Computed values

| Crystal | Symmetry | Method | Result |
|---|---|---|---|
| NpAg2Cs3Br9 | P-3m1 | r2SCAN+rVV10 | cell volume V 521.6 Å³; number of formula units Z 1 |
| SnCd14Se16 | Cmm2 | r2SCAN+rVV10 | unit cell volume (62 atoms) 1769 Å³ |